Q: What does r2SCAN give for Zn₆ZrSc [Amm2, orthorhombic]?
A: The Drude plasma energy ħΩ_p is 3.97 eV, the rms band velocity at the Fermi level is 5.33 ×10⁵ m/s, the figure of merit ρ0λ is 18.4 ×10⁻¹⁶ Ω m², the ωp,min is 3.87 eV, the largest principal plasma frequency is 4.13 eV and the ρ0λ along the best axis is 15.1 ×10⁻¹⁶ Ω m².

Q: What does r2SCAN give for Ni₄CoBa₂Ge₄ [C2/m, monoclinic]?
A: The Drude plasma energy ħΩ_p is 1.97 eV, the rms band velocity at the Fermi level is 2.25 ×10⁵ m/s, the figure of merit ρ0λ is 31.4 ×10⁻¹⁶ Ω m², the ωp,min is 1.52 eV, the largest principal plasma frequency is 2.20 eV and the ρ0λ along the best axis is 26.7 ×10⁻¹⁶ Ω m².

Q: What does r2SCAN give for Al₅Zn₇Ca [Imm2, orthorhombic]?
A: The Drude plasma energy ħΩ_p is 5.51 eV, the rms band velocity at the Fermi level is 8.10 ×10⁵ m/s, the figure of merit ρ0λ is 14.2 ×10⁻¹⁶ Ω m², the ωp,min is 4.48 eV, the largest principal plasma frequency is 6.66 eV and the ρ0λ along the best axis is 10.8 ×10⁻¹⁶ Ω m².

Q: What does r2SCAN give for TaTi₃ [Cmcm, orthorhombic]?
A: The Drude plasma energy ħΩ_p is 4.21 eV, the rms band velocity at the Fermi level is 3.31 ×10⁵ m/s, the figure of merit ρ0λ is 9.71 ×10⁻¹⁶ Ω m², the ωp,min is 3.93 eV, the largest principal plasma frequency is 4.57 eV and the ρ0λ along the best axis is 8.13 ×10⁻¹⁶ Ω m².

Task: estimate the r2SCAN result for InAu₃ [P6₃/mmc, hexagonal].
Answer: Drude plasma energy ħΩ_p 8.48 eV, rms band velocity at the Fermi level 12.9 ×10⁵ m/s, figure of merit ρ0λ 9.11 ×10⁻¹⁶ Ω m², ωp,min 8.21 eV, largest principal plasma frequency 9.00 eV and ρ0λ along the best axis 8.30 ×10⁻¹⁶ Ω m²

Q: What does r2SCAN give for W₂Yb₂C₃ [C2/m, monoclinic]?
A: The Drude plasma energy ħΩ_p is 2.41 eV, the rms band velocity at the Fermi level is 1.72 ×10⁵ m/s, the figure of merit ρ0λ is 22.3 ×10⁻¹⁶ Ω m², the ωp,min is 1.81 eV, the largest principal plasma frequency is 3.11 eV and the ρ0λ along the best axis is 14.4 ×10⁻¹⁶ Ω m².